Formula, Symmetry, Theory, Hull distance [meV/atom], E_coh per atom [eV/atom], Density ρ [g/cm3], DFT+SOC formation energy [eV/atom]
Ac2Se2Te, "P-3m1, No. 164", r2SCAN+rVV10, 18, 5.33, 6.92, -2.203